DFT results

r2SCAN+rVV10 shifted to the HSE06 gap run on C14H16N2OPd in P-1 finished: onset of direct absorption at 1 per μm = 2.94 eV, calculated onset above band gap = 0.02 eV, onset of direct absorption at 10 per μm = 2.99 eV, direct absorption at 589 nm = 0.00 per μm, efficiency of an ideal solar cell 0.5 μm thick by direct absorption = 4.5 %
r2SCAN run on CsLiPbF6 in P312 finished: electron mass (in the ab plane) = 1.2 m_e, electron mass (along c) = 1.7 m_e